At the r²SCAN+rVV10 level, Cs2GeMgS4 (Fddd, #70) shows a unit cell volume of 1997 Å³ and a number of formula units Z of 8.
According to DFT (PBEsol), AlB4Cr4Ga (Cmmm, #65) has a unit cell volume of 185.3 Å³ and a number of formula units Z of 2.
According to r²SCAN+SOC, Pt3Th (P63/mmc, #194) has a cell volume of 150.0 Å³ and a number of formula units Z of 2.
According to r2SCAN meta-GGA, GeHfO3 (P4mm, #99) (remark: doubtful: two programs disagree under PBEsol) has a cell volume V (5 atoms) of 67.84 Å³.
At the HSE06 hybrid DFT level, AsCuGaZn4 (P4/mmm, #123) shows a volume of the conventional unit cell of 115.5 Å³ and a number of atoms in the cell of 7.
According to r²SCAN+rVV10, C5H11N2O5P (P-1, #2) has a volume of the unit cell (48 atoms) of 428.6 Å³.
At the r2SCAN meta-GGA level, AgLa6Ni3 (P21/m, #11) shows a unit cell volume of 574.6 Å³, a number of atoms in the cell of 20 and a volume per atom of 28.73 Å³.
At the r²SCAN+rVV10 level, ClNbO2 (Cmcm, #63) shows a unit-cell volume (Z = 4) of 252.6 Å³.